Compound; Method; Remark; Result
crystalline TaC deposited on a-ZrO2, interfacial oxygen 7 nm⁻²; r2SCAN; a learned potential made the glass; work function of the parted electrode 5.431 eV
AuBi deposited on a-ZrO2; r2SCAN; a learned potential made the glass; "work function of the parted electrode 4.08 eV; unrelaxed work of separation 0.183 J/m²"
crystalline MoAlC2 deposited on a-HfSiO4, interfacial oxygen 4.5 nm⁻²; r2SCAN; a learned potential made the glass; work function of the parted electrode 5.168 eV
Nb3Ni deposited on a-ZrO2; r2SCAN; a learned potential made the glass; "work function of the parted electrode 3.90 eV; unrelaxed work of separation 3.40 J/m²"
CoOs deposited on a-HfO2; r2SCAN; a learned potential made the glass; "work function of the parted electrode 4.732 eV; unrelaxed work of separation 2.420 J/m²"
InZr deposited on a-HfO2; r2SCAN; a learned potential made the glass; "work function of the parted electrode 3.602 eV; unrelaxed work of separation 1.848 J/m²"
La3Si deposited on a-HfO2; r2SCAN; a learned potential made the glass; work function of the parted electrode 2.69 eV
crystalline Ag3Nb deposited on a-HfO2, interfacial oxygen 4.5 nm⁻²; r2SCAN; a learned potential made the glass; "work function of the parted electrode 5.160 eV; unrelaxed work of separation 3.209 J/m²"
largely disordered LuTi deposited on a-HfO2, interfacial oxygen 2 nm⁻²; r2SCAN; a learned potential made the glass; "work function of the parted electrode 3.234 eV; unrelaxed work of separation 4.345 J/m²"
Cd3Fe on amorphous Al2O3; r2SCAN; a learned potential made the glass; "work function of the parted electrode 3.91 eV; unrelaxed work of separation 0.562 J/m²"
largely disordered Be3Sc deposited on a-ZrO2, interfacial oxygen 7 nm⁻²; r2SCAN; a learned potential made the glass; work function of the parted electrode 3.301 eV
GaW on amorphous ZrO2; r2SCAN; a learned potential made the glass; "work function of the parted electrode 4.427 eV; unrelaxed work of separation 0.957 J/m²"
crystalline Ru3Pt deposited on a-ZrO2; r2SCAN; a learned potential made the glass; "work function of the parted electrode 5.202 eV; unrelaxed work of separation 1.494 J/m²"
crystalline TaAlC2 deposited on a-Al2O3, interfacial oxygen 4.5 nm⁻²; r2SCAN; a learned potential made the glass; work function of the parted electrode 4.823 eV
Au deposited on a-HfSiO4; r2SCAN; a learned potential made the glass; "work function of the parted electrode 5.119 eV; unrelaxed work of separation 0.215 J/m²"
Al deposited on a-Al2O3; r2SCAN; a learned potential made the glass; "work function of the parted electrode 4.171 eV; unrelaxed work of separation 1.594 J/m²"
crystalline MoZrC2 deposited on a-HfO2; r2SCAN; a learned potential made the glass; "work function of the parted electrode 3.436 eV; unrelaxed work of separation 1.706 J/m²"